Simulation summary

According to DFT-r2SCAN, VSbO5 in C2/c, No. 15 (element: Li) has a mean binding energy of lithium atoms occupying interstitial voids of 3.00 eV atom⁻¹, an average Li intercalation voltage of 3.00 V, a relative volume change on filling with lithium of -15.1 %, an incorporated Li content x (atoms/f.u.) of 1 and an energy above competing phases after full Li insertion of 49 meV per atom.

At the r²SCAN+U level, MoP2O7 in P21, No. 4 (element: Li) shows a mean binding energy of lithium atoms occupying interstitial voids of 3.57 eV atom⁻¹, an average Li intercalation voltage of 3.57 V, a relative volume change on filling with lithium of 0.4 %, an energy above competing phases after full Li insertion of -24 meV per atom and an average lithium insertion voltage of 3.57 V.